Q: What does PBE give for KTe (P63/mmc, #194)?
A: The unit cell volume is 345.1 Å³ and the number of atoms in the cell is 8.

Q: What does r2SCAN give for SrCrCoPdP3 (Pnnm)?
A: The cell volume V (28 atoms) is 493.1 Å³.